First-principles data

AgF$_{4}$La in P4/mmm, tetragonal | DFT-r2SCAN | unit-cell volume (Z = 1): 95.58 Å³